compound; symmetry; theory; result
HgTe2Zn; R-3m; vdW-DF-cx; "unit cell volume (hexagonal axes) 307.7 Å³; number of atoms in the cell 12"
La4SnAs2Te; P2/m; r2SCAN+rVV10; unit cell volume (Z = 1) 255.2 Å³
AlBa2Ir; R3m; PBEsol; cell volume V (hexagonal axes, 12 atoms) 421.9 Å³
Rh4Si5; P21/m; r²SCAN; "cell volume (Z = 2) 254.5 Å³; volume per atom 14.14 Å³"
As2Ba3Bi; P-62m; PET-OMat-S+D3(BJ) (machine-learned potential); unit cell volume (12 atoms) 463.9 Å³
C3Nb2Zr; C2/m; r²SCAN; "cell volume V 283.0 Å³; number of formula units Z 4"
AuMg2Pd; Fm-3m; r²SCAN; "cell volume V 264.6 Å³; number of atoms in the cell 16"
AmO16V4Y3; C222; r²SCAN; cell volume (48 atoms) 649.9 Å³
Sr2CaWO6; I4/m; r2SCAN+rVV10; volume of the conventional unit cell (Z = 2) 273.6 Å³
AsLa5P4; Immm; PBEsol; "volume of the unit cell 541.3 Å³; number of atoms in the cell 20; volume per atom 27.06 Å³"
cubic PbTiO3; Pm-3m; revPBE; "unit cell volume 63.64 Å³; number of atoms in the cell 5"
CaCuAl6; P4/mmm; PBEsol; "unit cell volume 148.4 Å³; number of formula units Z 1"
Cd2Cs2STe2; C2/m; r2SCAN+rVV10; conventional cell volume (Z = 2) 515.9 Å³
HfSn15O32; Fmmm; r2SCANh; volume of the unit cell (192 atoms) 2302 Å³
Al4CoIrRh2; R-3m; PBEsol; "volume of the unit cell (hexagonal axes) 306.8 Å³; number of formula units Z 3"
SrCuC; P1; r²SCAN; "unit cell volume (Z = 24) 1291 Å³; volume per atom 17.93 Å³"
LaZn3Al; I4mm; PET-OMat-S (machine-learned potential); "conventional cell volume (Z = 2) 201.5 Å³; volume per atom 20.15 Å³"
zinc-blende mercury(II) selenide; -; Stillinger-Weber (force field); "cell volume 225.2 Å³; number of atoms in the cell 8; volume per atom 28.15 Å³"
In4O12Si3; I-43d; MACE-MPA-0 (machine-learned potential); "unit cell volume (76 atoms) 987.9 Å³; volume per atom 13.00 Å³"
heterosite ferric orthophosphate; -; r2SCAN+U; "volume of the unit cell (Z = 4) 275.5 Å³; volume per atom 11.48 Å³"
S2Se4Ti3; P3m1; HSE06+D3(BJ); cell volume V (Z = 1) 175.1 Å³
Ba2FeO6Re; I4/mmm; r2SCAN+U; "unit cell volume 268.2 Å³; number of atoms in the cell 20"
AsMgNa; P4/nmm; PBEsol; "unit-cell volume 136.7 Å³; number of formula units Z 2; volume per atom 22.78 Å³"
Al7CoTi2W2; Imm2; PBEsol; "unit cell volume 350.5 Å³; number of atoms in the cell 24; volume per atom 14.61 Å³"